Computed values

Zr5Sb3S (P6_3/mcm, hexagonal) by DFT-PBEsol -> unit cell volume (18 atoms) 365.6 Å³
alpha-NaAlO2 by DFT (r2SCAN) -> unit cell volume (hexagonal axes) 112.7 Å³, number of formula units Z 3, volume per atom 9.390 Å³
paratellurite (TeO2) by DFT-PBE -> unit cell volume 190.2 Å³, number of formula units Z 4, volume per atom 15.85 Å³
TaPd5Ag2 (Fmmm, orthorhombic) by DFT (r2SCAN) -> unit cell volume 501.1 Å³, number of formula units Z 4
BaMgZn2Ga2 (P-3m1, trigonal) by DFT-PBEsol -> unit cell volume 129.1 Å³, number of atoms in the cell 6, volume per atom 21.52 Å³
AuInMoS4 (Pc, monoclinic) by r2SCAN+rVV10 -> unit cell volume 911.8 Å³, number of atoms in the cell 42
Sc2Te (P6_3mc, hexagonal) by MS-B86bl -> unit cell volume (Z = 2) 159.9 Å³
Co5Si3 (P6_3/mcm, hexagonal) by DFT (r2SCAN) -> unit cell volume 174.9 Å³, number of atoms in the cell 16
KDyTe2 (R-3m, rhombohedral) by DFT-PBEsol -> unit cell volume (hexagonal axes) 413.2 Å³, number of formula units Z 3
Sr2Y2AgAuSe6 (Amm2, orthorhombic) by MACE-MPA-0 (machine-learned potential) -> unit cell volume 621.7 Å³, number of formula units Z 2, volume per atom 25.90 Å³
Ag2AuTlTiO4 (P-42m) by mBEEF -> unit cell volume 184.9 Å³, number of atoms in the cell 9, volume per atom 20.54 Å³
MoP2 (C2/m, monoclinic) by SevenNet-l3i5 (machine-learned potential) -> unit cell volume 178.4 Å³, number of formula units Z 4
Mn(SeO3)2 (P21/c) by DFT (r2SCAN) -> unit cell volume 251.1 Å³, number of atoms in the cell 18
Cu8ZnAl2 (P-1, triclinic) by DFT (r2SCAN) -> unit cell volume (Z = 1) 133.0 Å³, volume per atom 12.09 Å³
MgZnGe2O4 (Cm, monoclinic) by DFT-PBEsol -> unit cell volume 410.8 Å³, number of formula units Z 4
HfRhCu (Cmcm, orthorhombic) by DFT (r2SCAN) -> unit cell volume (Z = 4) 189.6 Å³, volume per atom 15.80 Å³